| compound | space group | system | method | remark | result | experimental value |
|---|---|---|---|---|---|---|
| Ba₅Bi₂OSe | P4/mmm | - | r²SCAN + spin-orbit coupling | The undoped crystal's own electrons and holes change the coefficient by 10 μV/K or more up to 10¹⁸ per cm³ at 600 K and up to 10¹⁹ at 900 K, and the second set's often at heavier doping and lower temperature too. Those values hang on the gap, and on giving electrons and holes the same relaxation time. r2SCAN usually makes a gap too narrow. HSE06 gives these bands a gap of 0.44 eV | undoped Seebeck coefficient (300 K) 120 μV/K; undoped Seebeck coefficient (600 K) 81 μV/K; undoped Seebeck coefficient (900 K) 60 μV/K | - |
| KNi3(PO4)(P2O7) | P21/c | - | r²SCAN+U | - | magnetic moment 0.0 μB per atom | - |
| delafossite AgAlO₂ | R-3m | oxygen vacancy (VO) | r²SCAN with HSE06 band edges | further charges may be stable | transition level above valence band (+2/+1) 1.09 eV; transition level below conduction band (+2/+1) 1.71 eV; transition level above valence band (+1/0) 1.63 eV; transition level below conduction band (+1/0) 1.17 eV | - |
| PdSn₃(001) surface | Cmce | terminated by Sn (out of 3 Sn), with 2 Pd beneath | r²SCAN | - | work function 4.4 eV | - |
| KGaPu₂Cl₈ | P2/m | - | r²SCAN+rVV10 shifted to the HSE06 gap | - | refractive index at long wavelengths 1.85; electronic permittivity 3.41; refractive index at 589 nm 1.88; birefringence at long wavelengths 0.018; birefringence at 589 nm 0.023; Abbe number 29 | - |
| scheelite-type HfSiO₄ | - | - | PBEsol | - | static dielectric constant 15 | HfSiO4 (amorphous): static permittivity 11 |
| alpha-Li₃BN₂ | - | at 10 GPa | SOGGA | - | lowest optical phonon at the zone centre (negative if imaginary) 115.9 cm⁻¹ | - |
| BaGaSbO5 | C2/c | electrons | r²SCAN + spin-orbit coupling | - | Seebeck coefficient at 300 K (doping 1e+18 per cm³) -355 μV/K; Seebeck coefficient at 300 K (doping 1e+19 per cm³) -170 μV/K; Seebeck coefficient at 300 K (doping 1e+20 per cm³) -49 μV/K | - |